Calculations on VPdAu in C2/c with r2SCAN meta-GGA yield a magnetic moment of 0.00 μB/formula unit.
Calculations on Sr2Hg4Nb3O10 in Cmmm with r2SCAN+rVV10 yield a magnetic moment of 0.00 μB/formula unit.
With r2SCAN meta-GGA, we obtain for Ba3MoO6 in Fm-3m a magnetic moment of 0.00 μB/formula unit.
Calculations on L12 ScIn3 with r2SCAN meta-GGA yield a magnetic moment of 0.00 μB/formula unit.
Calculations on C13H15Fe2O6PS2 in P-1 with r2SCAN+rVV10 yield a magnetic moment of 0.00 μB/formula unit.
With r2SCAN+U, we obtain for NaMoO3 in P-1 a magnetic moment of 1.0 μB/formula unit.
Calculations on LaIn2Bi2 in Cmcm with r2SCAN+rVV10 yield a magnetic moment of 0.00 μB/formula unit.
Calculations on Zr8C7 in Fm-3m with r2SCAN meta-GGA yield a magnetic moment of 0.00 μB/formula unit.
With r2SCAN meta-GGA, we obtain for MgTi4Co5 in P4/mmm a magnetic moment of 3.25 μB/formula unit.
With r2SCAN+U, we obtain for Sr8HfTi7O24 in I4mm a magnetic moment of 0.00 μB/formula unit.
Calculations on RhPb2 in I4/mcm with r2SCAN meta-GGA yield a magnetic moment of 0.00 μB/formula unit.
Calculations on CsYS2 in R-3m with r2SCAN+rVV10 yield a magnetic moment of 0.00 μB/formula unit.
Calculations on BaAg2MnBr8 in P-1 with r2SCAN+U+rVV10 yield a magnetic moment of 0.00 μB/formula unit.
With HSE06 hybrid DFT, we obtain for KCrO2 in Cmcm a magnetic moment of 0.00 μB/formula unit.
Calculations on CuVO3 in Imma with r2SCAN+U yield a magnetic moment of 0.00 μB/formula unit.
With r2SCAN meta-GGA, we obtain for K3CuSb2 in P21 a magnetic moment of 0.00 μB/formula unit.
Calculations on MnZn3Te4 in P-42m with vdW-DF2 yield a magnetic moment of 0.00 μB/formula unit.
With r2SCAN+rVV10, we obtain for Tl2TaBr4Cl2 in C2/m a magnetic moment of 0.00 μB/formula unit.
With DFT (PBE), we obtain for Mo(OH)3 in P1 a magnetic moment of 0.00 μB/formula unit.
Calculations on Ni2BeB3 in P6_3/mmc with r2SCAN meta-GGA yield a magnetic moment of 0.00 μB/formula unit.
With r2SCAN+rVV10, we obtain for KInGe4Se10 in I-4 a magnetic moment of 0.00 μB/formula unit.
Calculations on BePr3PSe4 in P-43m with DFT (PBEsol) (remark: another spin order may be lower) yield a magnetic moment of 6.00 μB/formula unit.
Calculations on Pb2FeWO6 in Fm-3m with HSE12 yield a magnetic moment of 4.0 μB/formula unit.
With r2SCAN+rVV10, we obtain for body-centered cubic SF6 a magnetic moment of 0.00 μB/formula unit.
With r2SCAN+rVV10, we obtain for Ag16Hg7MnSn8Se8S24 in Cm (remark: the magnetic order is undecided) a magnetic moment of 5.00 μB/formula unit.
With HSE06 hybrid DFT, we obtain for NaAlO2 in Cc a magnetic moment of 0.00 μB/formula unit.
Calculations on CoFe7 in Fm-3m with DFT-LDA (remark: doubtful) yield a magnetic moment of 0.00 μB/formula unit.
Calculations on HfTi2Sn in Cmcm with r2SCAN meta-GGA yield a magnetic moment of 0.00 μB/formula unit.
With r2SCANh, we obtain for Na2O in Fm-3m a magnetic moment of 0.00 μB/formula unit.
Calculations on Th2GeSi3 in Imm2 with HSE06 hybrid DFT yield a magnetic moment of 0.00 μB/formula unit.
With r2SCAN+rVV10, we obtain for KNaSe in P4/nmm a magnetic moment of 0.00 μB/formula unit.
With r2SCAN meta-GGA, we obtain for Fe7Al in I4/mmm a magnetic moment of 17.66 μB/formula unit.